When Zn₂Ge₃O₈ [C2/m, monoclinic] is calculated with OFR2, the cell volume (Z = 2) is 271.0 Å³.
When Y₂IrO₆ [P4₂/mnm, tetragonal] is calculated with DFT (r2SCAN), the cell volume (18 atoms) is 242.6 Å³.